Crystal, Space group, System, Functional, Remark, Result
NaSrCeBr6, P-31c, -, r2SCAN+U, -, E_form -2.18 eV per atom
thortveitite (Sc2Si2O7), -, "Si_Sc, at the allowed chemical potentials that minimize its formation energy", r2SCAN with HSE06 band edges, further charges may be stable, formation energy at the VBM for charge state +1 -1.82 eV
V3Pt contact to InGaP2(001), -, -, r2SCAN with HSE06 band edges, this method failed its lab check, n-type Schottky barrier 0.73 eV; p-type Schottky barrier 1.00 eV
ZrTa2N, P4/nmm, -, r2SCAN, -, mass per unit volume 12.61 g/cm^3; energy above the convex hull of competing phases 36 meV/atom; cohesive energy (E_coh) 7.51 eV per atom; electronic DOS g(E_F) 0.62 per eV per atom
amorphous Si0.2S0.8, -, -, r2SCAN with HSE06's shift, "a learned potential made the glass; this method failed a lab check: Tauc gap, between like materials", theoretical Tauc gap energy E_T 2.638 eV
β-Ca3N2, -, Si_N, r2SCAN with HSE06 band edges, -, acceptor ionization energy (0/-1) 1.19 eV; trap depth E_c − E_t (0/-1) 0.53 eV
Mg2GeO4, Imma, -1% uniaxial strain along [001], rigid-ion Morse (force field), -, lowest zone-center optical phonon frequency (negative if imaginary) 152.7 cm-1
Ba3NiTa2O9, P-3m1, (10-11) surface, r2SCAN, -, surface energy per unit area 1.23 J m⁻²
TiCo2Pt, P4/mmm, -, r2SCAN, -, color coordinate L* 85; a* (CIELAB colour) -1; colour coordinate b* 4; C* value in CIELAB color space 4
scandium arsenide (100) on top of antimony selenide (100), -, -, r2SCAN+rVV10, this method failed a lab check: work of separation, work of separation W_sep 0.484 J m⁻²
Y6CoAl2, Imm2, -, r2SCAN, -, E_form -0.23 eV per atom
CsNdTe2, R-3m, -, r2SCAN+rVV10, -, Cs c-axis RMS displacement at 298 K 0.130 Å; rms vibrational amplitude of cesium in a direction perpendicular to c at 298 K 0.157 Å; Nd c-axis RMS displacement at 298 K 0.118 Å; rms vibrational amplitude of neodymium in a direction perpendicular to c at 298 K 0.106 Å; Te c-axis RMS displacement at 298 K 0.111 Å; rms vibrational amplitude of tellurium in a direction perpendicular to c at 298 K 0.113 Å
NaFeMo2O8, C2/c, -, r2SCAN+U, -, mass per unit volume 3.73 g/cm^3; energy above the convex hull of competing phases 2 meV/atom
SrGaGe, P-6m2, -, r2SCAN, -, volume 24.8 Å^3/atom
TaW2MoP4, C2, -, SevenNet-0 (machine-learned potential), -, volume 14.9 Å^3/atom
Ag3InCl6, P21/c, -, r2SCAN, -, volume 23.1 Å^3/atom
Li5TlO4, P4_2/nmc, "N_O, 8g site at (0.25, 0.64, 0.02)", r2SCAN with HSE06 band edges, -, acceptor ionization energy (0/-1) 2.21 eV; trap depth E_c − E_t (0/-1) 1.10 eV
Sr2Pd3Zn4Ga, P-4m2, -, r2SCAN, -, Ga 4p electron count per atom (filled states) 3.0; barycentre of the filled part of the Ga 4p band referenced to the Fermi energy -2.49 eV
CaScFe2Si2C, Cm, -, r2SCAN, -, shortest Fe–C bond length 1.77 Å; shortest Fe–Si bond length 2.26 Å; shortest Sc–C bond length 2.42 Å; shortest Ca–C bond length 2.61 Å
Pb4ZnS5, R-3m, -, HSE06, -, lowest zone-center optical phonon frequency (negative if imaginary) -52.13 cm-1
Ce2H4S, R-3m, -, r2SCAN, -, E_form -1.14 eV per atom
La3Zn2Al4, C2/m, -, r2SCAN, -, ω_p 2.71 eV; RMS Fermi velocity 3.43 ×10⁵ m/s; ρ_0 × λ 24.6 ×10⁻¹⁶ Ω m²; min. plasma freq. 2.32 eV; highest plasma frequency ω_p in any direction 2.92 eV; figure of merit ρλ along the optimal transport axis 22.2 ×10⁻¹⁶ Ω m²
K3Ga3As4, Pnna, -, r2SCAN+rVV10, -, conduction-band effective mass along a 0.12 m_e; conduction-band effective mass along c 0.15 m_e; m_e*[010] 0.21 m_e
Ag2CO3, P2_1/m, -, r2SCAN, -, stiffness coefficient c44 27.0 GPa; stiffness coefficient c55 24.3 GPa; stiffness coefficient c66 7.8 GPa; stiffness coefficient c15 14.1 GPa; stiffness coefficient c25 28.8 GPa; stiffness coefficient c35 35.5 GPa